Computed values

PET-OMat-S (machine-learned potential) run on AlB4As5 in R3m finished: lowest zone-centre optic mode frequency (negative when imaginary) = 69.41 1/cm
r²SCAN with HSE06 band edges run on ZnSb2O4 in P42/mbc, Zn-on-Sb antisite (Zn_Sb) finished: number of unpaired electrons in the +1 charge state = 0.00, number of unpaired electrons in the 0 charge state = 1, number of unpaired electrons in the -1 charge state = 0.00
r²SCAN run on Pt3Ga7 in Im-3m finished: K_0 = 129 GPa
Stillinger-Weber (force field) run on Cd6S2Se3Te in P3m1 finished: K_0 = 53 GPa
r²SCAN run on Ca3Y3Sn4 in Amm2 finished: avg. Im ε_inter for λ from 800 to 2500 nm = 20
r²SCAN run on ZrCoGe2 in P4/nmm finished: occupation n_4p per Ge atom = 2.9, band center ε_4p − E_F of occupied Ge states = -3.32 eV
r²SCAN+rVV10 run on InAlSe2 in Cm finished: average Bader charge of In = 0.61 e, average Bader charge of Al = 2.22 e, average Bader charge of Se = -1.41 e
r²SCAN+rVV10 run on BrF4·2HF in Pc finished: average Bader volume per H atom = 0.9 Å3, average Bader volume per Br atom = 14.2 Å3, average Bader volume per F atom = 15.7 Å3
r²SCAN run on YCo in I41/amd finished: net magnetization = 0.00 μB/atom; vs observed: YCo (amorphous): saturation moment per atom 0.3 μB (film, 4.2 K)
G0W0@r²SCAN run on Mg2Mo3O8 in P63mc, start: r²SCAN finished: lowest direct E_g^QP (G0W0 from r2SCAN) = 3.20 eV, r2SCAN-based G0W0 direct–fundamental gap difference = 0.00 eV
r²SCAN run on Nb2VFe3 in R-3m finished: mean atomic volume = 13.9 A^3/atom
GGA-PBEsol run on Mg4Hg2TeS5 in P1 finished: mean atomic volume = 24.9 A^3/atom
r²SCAN run on hexagonal InGaO3 in P63/mmc, at T = 600 K finished: a-axis phonon thermal conductivity κ_ph = 11 W/m-K, phonon thermal conductivity along b = 11 W/m-K, lattice thermal conductivity along the c axis = 10 W/m-K
r²SCAN run on ZrGe3O8 in C2/m finished: conduction-band effective mass = 0.33 m_e
HSE run on melt-quenched amorphous SiN1.333, substitutional Mg impurity at the Si site (Mg_Si) (remark: this method failed its lab check in oxides; a learned potential made the glass) finished: standard deviation over sites of the -1/-2 transition level above the valence band edge = 0.37 eV
r²SCAN run on SrLa4Se5(001) slab in I4/mmm, t_film = 15.1 Å finished: surface energy = 0.55 J m-2
r²SCAN run on MgAuAl in Pnma finished: occupation n_5d per Au atom = 9.7, band center ε_5d − E_F of occupied Au states = -5.80 eV, occupation n_3p per Al atom = 2.8, band center ε_3p − E_F of occupied Al states = -3.61 eV
r²SCAN+U run on LiCrMo2O8 in P-1 (remark: without LO-TO splitting) finished: highest-frequency Γ mode without LO–TO splitting = 993 1/cm
r²SCAN run on Rb2KTeH in P4/mmm (remark: without LO-TO splitting) finished: highest-frequency Γ mode without LO–TO splitting = 700 1/cm
r²SCAN run on BaPdSn2 in Cmcm finished: elastic constant C11 = 82.9 GPa, elastic constant C12 = 41.5 GPa, elastic constant C13 = 29.0 GPa, elastic constant C22 = 93.3 GPa, elastic constant C23 = 54.8 GPa, elastic constant C33 = 103 GPa
r²SCAN run on TiTaWRu in P4mm finished: reflectance at 450 nm = 55 %, reflectance at 550 nm = 57 %, reflectance at 633 nm = 59 %, reflectance at 650 nm = 59 %
r²SCAN run on TiTa8 in I4/mmm finished: K_0 = 186 GPa
r²SCAN+U run on SrCoSbO5 in C2/c finished: electron m* at 6° relative to the a axis = 12 m_e, electron mass parallel to the b-axis = 12 m_e, electron effective mass at 6° from the normal to the ab plane = 27 m_e
r²SCAN run on Mg3Rh2In2 in R-3m finished: mean atomic volume = 18.4 A^3/atom